Computed values

PBEsol gives Sr2IrRhN2 in Pmmm a minimum optical phonon frequency ω_min at the Γ point (imaginary modes negative) of 71.51 cm⁻¹. r2SCAN gives InPS3Se in P1 (+3% uniaxial strain along [001]) a minimum optical phonon frequency ω_min at the Γ point (imaginary modes negative) of 63.48 cm⁻¹, an average electronic part of the relative permittivity of 5.355 and a n_∞ (orientational average) of 2.314. PBEsol gives scandium lithium sulfide (ScLiS2) in R-3m, no. 166 a minimum optical phonon frequency ω_min at the Γ point (imaginary modes negative) of -141.8 cm⁻¹, an average electronic part of the relative permittivity of 5.518, a n_∞ (orientational average) of 2.349 and a birefringence (n_e − n_o) of -0.554. r2SCAN predicts that rutile VO2 in P42/mnm (remark: doubtful) has a minimum optical phonon frequency ω_min at the Γ point (imaginary modes negative) of -291.6 cm⁻¹. PBEsol predicts that orthorhombic perovskite yttrium indium oxide (under +2.25% shear between [001] and [010]) has a minimum optical phonon frequency ω_min at the Γ point (imaginary modes negative) of 33.02 cm⁻¹, an average electronic part of the relative permittivity of 4.665 and a n_∞ (orientational average) of 2.160. SevenNet-l3i5 (machine-learned potential) predicts that the La-Ru-Fe compound La2Ru3Fe in R-3m, no. 166 has a minimum optical phonon frequency ω_min at the Γ point (imaginary modes negative) of -95.43 cm⁻¹. r2SCAN predicts that cadmium rhodium fluoride (CdRhF6) in R-3, no. 148 has a minimum optical phonon frequency ω_min at the Γ point (imaginary modes negative) of 118.3 cm⁻¹. r2SCAN predicts that strontium phosphide (SrP) in Immm, no. 71 has a minimum optical phonon frequency ω_min at the Γ point (imaginary modes negative) of 116.2 cm⁻¹. rVV10 gives NbPt2S2Se4 in P3m1, no. 156 a minimum optical phonon frequency ω_min at the Γ point (imaginary modes negative) of 22.61 cm⁻¹. PBEsol predicts that yttrium nickel cadmium silicide (YNiCdSi2) in I-4m2, no. 119 (with the lattice vectors of YNiZnSi2) has a minimum optical phonon frequency ω_min at the Γ point (imaginary modes negative) of 123.2 cm⁻¹. r2SCAN predicts that the Ti-Re-Ni compound Ti3ReNi2 in P4/mmm, no. 123 has a minimum optical phonon frequency ω_min at the Γ point (imaginary modes negative) of 100.3 cm⁻¹. r2SCAN gives Mg2GeSe4 in I-42m a minimum optical phonon frequency ω_min at the Γ point (imaginary modes negative) of 65.49 cm⁻¹, an average electronic part of the relative permittivity of 4.889, a n_∞ (orientational average) of 2.211 and a birefringence (n_e − n_o) of 0.032.